PBEsol run on NaMgBN₂ in I4̄m2, tetragonal finished: lowest Γ-point phonon frequency excluding acoustic modes (imaginary reported as negative) = 168.3 1/cm, one-third of the trace of the high-frequency dielectric tensor = 3.081, isotropically averaged refractive index n(λ → ∞) = 1.755, double refraction (ne − no) = 0.233
r²SCAN run on Cu2CaGeTe4 in I-42m finished: lowest Γ-point phonon frequency excluding acoustic modes (imaginary reported as negative) = 27.87 1/cm
WC run on Ca2ZnGa in Fm-3m, on the lattice of Ca2AuGa finished: lowest Γ-point phonon frequency excluding acoustic modes (imaginary reported as negative) = 84.55 1/cm
MACE-MPA-0 (machine-learned potential) run on ZrHfCN in I4̄m2, tetragonal finished: lowest Γ-point phonon frequency excluding acoustic modes (imaginary reported as negative) = 137.1 1/cm
PBEsol run on BaMgZn₂ in Fm3̄m, cubic finished: lowest Γ-point phonon frequency excluding acoustic modes (imaginary reported as negative) = 78.66 1/cm, EPC constant λ = 0.698, electron mean free path at 300 K = 3.393 nm
r²SCAN run on ZnO in F-43m, -2.4% uniaxial strain along [001] finished: lowest Γ-point phonon frequency excluding acoustic modes (imaginary reported as negative) = 380.0 1/cm
HSE06 run on ScMoN₃ in Pmc2₁, orthorhombic finished: lowest Γ-point phonon frequency excluding acoustic modes (imaginary reported as negative) = 102.0 1/cm
r²SCAN run on CaAuZn2Pb in I4mm finished: lowest Γ-point phonon frequency excluding acoustic modes (imaginary reported as negative) = 42.79 1/cm
HSE06 run on AuMgBi in F-43m, at 3 GPa finished: lowest Γ-point phonon frequency excluding acoustic modes (imaginary reported as negative) = 116.0 1/cm
BEEF-vdW run on FeAu₇ in Fm3̄m, cubic (remark: not the ground state) finished: lowest Γ-point phonon frequency excluding acoustic modes (imaginary reported as negative) = 34.33 1/cm
PET-MAD-S 1.6 (machine-learned potential) run on Hf₂AgCu in P4mm, tetragonal finished: lowest Γ-point phonon frequency excluding acoustic modes (imaginary reported as negative) = 111.9 1/cm
r²SCAN run on Co₇Al in Fm3̄m, cubic, +1.5% [001] uniaxial strain finished: lowest Γ-point phonon frequency excluding acoustic modes (imaginary reported as negative) = 129.8 1/cm
rVV10 run on NbTaSnSe₆ in P3m1, trigonal finished: lowest Γ-point phonon frequency excluding acoustic modes (imaginary reported as negative) = 19.86 1/cm
r²SCAN run on RbBiCl₃F in Cm, monoclinic finished: lowest Γ-point phonon frequency excluding acoustic modes (imaginary reported as negative) = 33.19 1/cm, one-third of the trace of the high-frequency dielectric tensor = 2.975, isotropically averaged refractive index n(λ → ∞) = 1.725
B3LYP run on KCoO2 in P4/nmm, +1% biaxial strain in the (001) plane (remark: not the ground state) finished: lowest Γ-point phonon frequency excluding acoustic modes (imaginary reported as negative) = 103.1 1/cm
PBEsol run on MgHg₄Te₅ in R3m, rhombohedral finished: lowest Γ-point phonon frequency excluding acoustic modes (imaginary reported as negative) = 15.84 1/cm, lattice thermal conductivity (κxx + κyy + κzz)/3 at 300 K = 1.456 W/(m K), lattice thermal conductivity κ⊥ (normal to c) at 300 K = 1.704 W/(m K), average lattice thermal conductivity of the isotopically pure crystal at 300 K = 1.463 W/(m K)